crystal; system; method; binding energy Eb ((Ba_Hf-S_O)[0] from Ba_Hf[−2] + S_O[+2], isolated defects minus complex) [eV]; binding energy Eb ((Ba_Hf-S_O)[−2] from Ba_Hf[−2] + S_O[0], isolated defects minus complex) [eV]
baddeleyite-type HfO2; Ba_Hf-S_O complex; HSE; 2.12; 0.66